Computed values

TiSi2-type RuAl₂, neutral Ru vacancy defect (Vac_Ru), Ru-rich / r2SCAN meta-GGA / change in total magnetic moment: 0.0 μB
Pd₆Te (space group R3̄m, #166) / r2SCAN meta-GGA / absorption cross section per particle volume (C_abs/V) for a small sphere immersed in water, 400 to 700 nm: 19 μm²/μm³ / absorption cross section per particle volume (C_abs/V) for a small sphere immersed in water, 700 to 1350 nm: 4.8 μm²/μm³